Simulation summary

| Crystal | Space group | Method | Result |
|---|---|---|---|
| Ni5Ge | Cmme | DFT-r2SCAN | average Bader volume of Ni 10.6 Å^3; average Bader volume of Ge 12.4 Å^3 |
| monoclinic C₁₇H₁₉ClN₂O₃ | C2, no. 5 | r²SCAN+rVV10 | average Bader volume of C 9.8 Å^3; average Bader volume of H 5.3 Å^3; average Bader volume of O 15.8 Å^3; average Bader volume of N 10.7 Å^3; average Bader volume of Cl 36.0 Å^3 |
| tetragonal Ca₁₁Bi₁₀ | I4/mmm, no. 139 | r²SCAN+rVV10 | average Bader volume of Ca 16.0 Å^3; average Bader volume of Bi 48.4 Å^3 |
| monoclinic RaAsS₃ | P2₁/c, no. 14 | r²SCAN+rVV10 | average Bader volume of Ra 30.9 Å^3; average Bader volume of As 15.3 Å^3; average Bader volume of S 31.9 Å^3 |
| EuScO3 | Pnma | DFT-r2SCAN | average Bader volume of Eu 15.1 Å^3; average Bader volume of Sc 8.1 Å^3; average Bader volume of O 13.3 Å^3 |
| orthorhombic BiFePaO₆ | Cmm2, no. 35 | r²SCAN+U | average Bader volume of Bi 15.1 Å^3; average Bader volume of Fe 8.1 Å^3; average Bader volume of Pa 15.9 Å^3; average Bader volume of O 14.1 Å^3 |
| La3Co2(CN)2N | I4/mmm | DFT-r2SCAN | average Bader volume of La 18.7 Å^3; average Bader volume of Co 10.7 Å^3; average Bader volume of C 8.3 Å^3; average Bader volume of N 13.5 Å^3 |
| orthorhombic C₆H₆N₄NiS₂ | P2₁2₁2₁, no. 19 | r²SCAN+rVV10 | average Bader volume of Ni 9.2 Å^3; average Bader volume of C 10.0 Å^3; average Bader volume of N 18.0 Å^3; average Bader volume of H 6.0 Å^3; average Bader volume of S 27.7 Å^3 |
| HfTi2Fe4As4 | Pm | DFT-r2SCAN | average Bader volume of Hf 13.7 Å^3; average Bader volume of Ti 10.6 Å^3; average Bader volume of Fe 12.8 Å^3; average Bader volume of As 21.4 Å^3 |
| hexagonal YbPdIn | P-62m, no. 189 | DFT-r2SCAN | average Bader volume of Yb 16.7 Å^3; average Bader volume of Pd 25.1 Å^3; average Bader volume of In 23.6 Å^3 |
| orthorhombic Y₂NiSe | Cmcm, no. 63 | DFT-r2SCAN | average Bader volume of Y 16.6 Å^3; average Bader volume of Ni 25.2 Å^3; average Bader volume of Se 30.5 Å^3 |
| orthorhombic Sr₂Ni₃P₃ | Immm, no. 71 | DFT-r2SCAN | average Bader volume of Sr 16.6 Å^3; average Bader volume of Ni 14.1 Å^3; average Bader volume of P 20.0 Å^3 |
| monoclinic Li₃NpTi₂Se₆ | C2/m, no. 12 | DFT-r2SCAN | average Bader volume of Li 3.9 Å^3; average Bader volume of Np 20.8 Å^3; average Bader volume of Ti 11.0 Å^3; average Bader volume of Se 32.8 Å^3 |
| Hf2Au2Zn15 | R-3m | DFT-r2SCAN | average Bader volume of Hf 16.5 Å^3; average Bader volume of Au 21.0 Å^3; average Bader volume of Zn 13.9 Å^3 |
| rhombohedral Rb₂Cd₃ScF₁₂ | R-3m, no. 166 | DFT-r2SCAN | average Bader volume of Rb 32.3 Å^3; average Bader volume of Cd 13.7 Å^3; average Bader volume of Sc 8.0 Å^3; average Bader volume of F 17.3 Å^3 |
| tetragonal BaCaLa₂Ru | P4/mmm, no. 123 | DFT-r2SCAN | average Bader volume of Ba 43.1 Å^3; average Bader volume of Ca 20.1 Å^3; average Bader volume of La 38.4 Å^3; average Bader volume of Ru 44.2 Å^3 |
| triclinic Hf₂Ti₄TaNb₂ | P-1, no. 2 | DFT-r2SCAN | average Bader volume of Hf 18.8 Å^3; average Bader volume of Ti 13.8 Å^3; average Bader volume of Ta 26.2 Å^3; average Bader volume of Nb 25.0 Å^3 |
| monoclinic Ru₂Ir | C2/m, no. 12 | DFT-r2SCAN | average Bader volume of Ru 13.1 Å^3; average Bader volume of Ir 15.0 Å^3 |
| C17H15BrO3 | P-1 | r²SCAN+rVV10 | average Bader volume of C 10.0 Å^3; average Bader volume of H 6.1 Å^3; average Bader volume of O 15.0 Å^3; average Bader volume of Br 34.0 Å^3 |
| monoclinic Sc₄Bi₂SbSe | P2/m, no. 10 | r²SCAN+rVV10 | average Bader volume of Sc 12.3 Å^3; average Bader volume of Bi 39.1 Å^3; average Bader volume of Sb 37.9 Å^3; average Bader volume of Se 32.2 Å^3 |
| tetragonal BaAgAuSn₂ | I-4m2, no. 119 | DFT-r2SCAN | average Bader volume of Ba 27.9 Å^3; average Bader volume of Ag 23.5 Å^3; average Bader volume of Au 28.0 Å^3; average Bader volume of Sn 27.4 Å^3 |
| alpha′-FeCo | - | DFT-r2SCAN | average Bader volume of Fe 10.9 Å^3; average Bader volume of Co 11.9 Å^3 |
| BaMgAlGe2 | I-4m2 | DFT-r2SCAN | average Bader volume of Ba 27.2 Å^3; average Bader volume of Mg 6.7 Å^3; average Bader volume of Al 14.8 Å^3; average Bader volume of Ge 35.6 Å^3 |
| La4Ni3Ag | Pmm2 | DFT-r2SCAN | average Bader volume of La 24.7 Å^3; average Bader volume of Ni 22.5 Å^3; average Bader volume of Ag 27.6 Å^3 |
| monoclinic Ca₄Sb₂O | P2₁/m, no. 11 | r²SCAN+rVV10 | average Bader volume of Ca 15.7 Å^3; average Bader volume of Sb 57.0 Å^3; average Bader volume of O 16.4 Å^3 |
| monoclinic Ca₃Hf₂ZrAs₆ | C2/m, no. 12 | DFT-r2SCAN | average Bader volume of Ca 13.6 Å^3; average Bader volume of Hf 14.3 Å^3; average Bader volume of Zr 14.4 Å^3; average Bader volume of As 31.7 Å^3 |
| orthorhombic La₂Ag₃Au₄ | Fmmm, no. 69 | DFT-r2SCAN | average Bader volume of La 21.4 Å^3; average Bader volume of Ag 19.4 Å^3; average Bader volume of Au 23.4 Å^3 |
| monoclinic La₃YIr₂ | C2/m, no. 12 | DFT-r2SCAN | average Bader volume of La 31.2 Å^3; average Bader volume of Y 18.2 Å^3; average Bader volume of Ir 38.0 Å^3 |
| orthorhombic Y₄RhCu₃ | Pmm2, no. 25 | DFT-r2SCAN | average Bader volume of Y 17.2 Å^3; average Bader volume of Rh 28.7 Å^3; average Bader volume of Cu 24.7 Å^3 |
| trigonal K₃LiHg₂F₉ | P-3m1, no. 164 | DFT-r2SCAN | average Bader volume of K 20.1 Å^3; average Bader volume of Li 2.9 Å^3; average Bader volume of Hg 16.0 Å^3; average Bader volume of F 15.4 Å^3 |
| monoclinic SnIrTe | P2₁/c, no. 14 | DFT-r2SCAN | average Bader volume of Sn 20.3 Å^3; average Bader volume of Ir 21.7 Å^3; average Bader volume of Te 26.4 Å^3 |
| orthorhombic Ba₆Bi₆O₁₇ | Immm, no. 71 | DFT-r2SCAN | average Bader volume of Ba 25.0 Å^3; average Bader volume of Bi 16.2 Å^3; average Bader volume of O 15.0 Å^3 |